First-principles data

At the DFT (r2SCAN) level, Ba20RhRu11O48 (space group Pm) shows a μ_0M_s of 0.030 T and a P(E_F) of 40 %.
According to DFT (r2SCAN), Ba8In3 (space group P-1) has a μ_0M_s of 0.023 T and a P(E_F) of 98 %.
At the DFT (r2SCAN) level, rhombohedral CrV3Se6 (space group R3, #146) shows a μ_0M_s of 0.52 T and a P(E_F) of 100 %.
At the r²SCAN+rVV10 level, RbUH2Br8 (space group P-1) shows a μ_0M_s of 0.029 T.